DFT results

compound & symmetry & case & functional & remark & result \\
\hline
Ca6Zn5Ge & Cmmm & - & r2SCAN & - & L* 80; redness (a*) 2; b* 1; CIELAB chroma C* 2 \\
CdPbP2 & I-42d & - & r2SCAN & - & lowest Γ-point phonon frequency excluding acoustic modes (imaginary reported as negative) 50.07 cm^-1; Tr(κ$_{L}$)/3 at 300 K 16.34 W/mK; lattice thermal conductivity perpendicular to the c axis at 300 K 15.87 W/mK; lattice thermal conductivity parallel to c (300 K) 17.30 W/mK; average lattice thermal conductivity of the isotopically pure crystal at 300 K 16.72 W/mK \\
K$_{2}$(H$_{6}$TeO$_{6}$)(NO$_{3}$)$_{2}$·2H$_{2}$O & No. 14 & - & r2SCAN shifted to the HSE06 gap & - & direct optical absorption onset E$_{onset}$ at 1 μm⁻¹ 5.84 eV; theoretical absorption onset relative to the band gap 0.53 eV; direct optical absorption onset E$_{onset}$ at 10 μm⁻¹ 6.68 eV; 589 nm absorption coefficient due to k-conserving transitions 0.00 per μm; theoretical maximum power conversion efficiency of a 0.5 μm thick solar cell from direct absorption 0.0 % \\
Nb2CrMn3 & R-3m & - & r2SCAN+SOC & - & orbital moment per Cr atom (M ∥ c) -0.021 μ_B \\
Cs$_{2}$NiCrSe$_{4}$ & No. 15 & - & r2SCAN+rVV10 & - & 5p orbital population per Cs atom (occupied states) 6.0; centre of gravity of the occupied Cs 5p states with respect to the top of the valence band -8.53 eV; 3d orbital population per Ni atom (occupied states) 8.6; centre of gravity of the occupied Ni 3d states with respect to the top of the valence band -2.44 eV; 3d orbital population per Cr atom (occupied states) 5.0; centre of gravity of the occupied Cr 3d states with respect to the top of the valence band -2.45 eV \\
Ca2LaZn2Ge2 & R-3m & - & r2SCAN+rVV10 & - & intensity reflection coefficient at 450 nm 42 %; intensity reflection coefficient at 550 nm 47 %; intensity reflection coefficient at 633 nm 49 %; intensity reflection coefficient at 650 nm 50 % \\
BaAg$_{2}$GeSe$_{2}$S$_{2}$ & No. 5 & - & r2SCAN+rVV10 and r2SCAN & signs depend on the cell's orientation & d$_{14}$ 0.9 pC/N; d$_{16}$ 4.8 pC/N; d$_{21}$ 1.7 pC/N; d$_{22}$ -1.0 pC/N; d$_{23}$ 1.1 pC/N; d$_{25}$ -12.1 pC/N \\
CaLa$_{4}$Se$_{5}$ & No. 87 & neutral Ca antisite on the La site, 30-atom supercell & PBEsol & - & DOS near E$_{F}$ (about ±0.4 eV) 0.476 states/eV per atom \\
PrOBr & No. 129 & at 300 kelvin & r2SCAN+rVV10 & - & phononic part of the thermal conductivity 5.9 W/mK; κ$_{lat}$ without phonon-isotope scattering 5.9 W/mK; lattice thermal conductivity κ$_{L}$ for 100 nm grains 4.7 W/mK; thermal diffusivity of the lattice 3.3 mm²/s; isochoric heat capacity Cv 1.78 MJ/(m³ K); heat-capacity-weighted anharmonic linewidth (% of frequency) 1.2 \\
CsRb$_{7}$Te$_{4}$ & No. 6 & - & r2SCAN & - & formation enthalpy -1.20 eV atom⁻¹ \\
NiPtCu & No. 129 & - & r2SCAN & - & EFG tensor eigenvalue V$_{zz}$ for Ni 0.91 ×10²¹ V/m²; EFG asymmetry (Ni) 0.00; Ni quadrupolar coupling constant C$_{Q}$ (absolute value) 3.56 MHz; highest NQR transition frequency for Ni 1.78 MHz; EFG tensor eigenvalue V$_{zz}$ for Cu -0.02 ×10²¹ V/m² \\
delafossite AgAlO2 & R-3m & (01-15) surface, ending in half a plane of Ag over O, from the bulk band edges & HSE06 & - & conduction band minimum below the vacuum level 2.36 eV \\